Task: estimate the optPBE-vdW result for LaRuCoB₂ (I4̄m2, tetragonal).
Answer: cell volume (10 atoms) 147.7 Å³ and volume per atom 14.77 Å³

Task: estimate the r2SCAN result for ZrFe₂Sn (Fm3̄m, cubic) (remark: doubtful: a missing or small moment may come from starting with too little spin, or none).
Answer: unit cell volume 238.3 Å³ and number of atoms in the cell 16

Q: What does r2SCAN give for KTaSe2 (P63/mmc)?
A: The volume of the unit cell (Z = 2) is 181.0 Å³.

Q: What does PBEsol give for CdZr₃ (Fmmm, orthorhombic)?
A: The conventional cell volume (16 atoms) is 338.5 Å³.

Task: estimate the r2SCAN result for Li₂SiS₃ (Cmc2₁, orthorhombic).
Answer: conventional cell volume (24 atoms) 467.9 Å³

Q: What does r2SCAN give for Li₂AuSn (F4̄3m, cubic)?
A: The volume of the unit cell is 274.2 Å³ and the number of atoms in the cell is 16.

Task: estimate the MACE-MPA-0 (machine-learned potential) result for CaScNi₂Al₄ (Amm2, orthorhombic).
Answer: cell volume V 270.8 Å³ and number of formula units Z 2

Q: What does r2SCAN give for Ge (P43212)?
A: The volume of the unit cell is 251.2 Å³ and the number of atoms in the cell is 12.